Simulation summary

Compound  Symmetry  Functional  Result
tetragonal Eu4Ir  I41/amd, tetragonal  PBEsol  electronic mean free path λ at T = 300 K weighted by contribution to the current 7.6 nm; current spin polarization (majority spin positive) -50 %
tetragonal Fe4Zn5  I4/mmm, tetragonal  PBEsol  electronic mean free path λ at T = 300 K weighted by contribution to the current 15 nm; current spin polarization (majority spin positive) 75 %
cubic copper manganese antimonide  F-43m, cubic  PBEsol  electronic mean free path λ at T = 300 K weighted by contribution to the current 7.7 nm; absolute spin polarisation of the current 0.0 %
rhombohedral TlEuS2  R-3m, rhombohedral  PBEsol  electronic mean free path λ at T = 300 K weighted by contribution to the current 3.7 nm; absolute spin polarisation of the current 0.0 %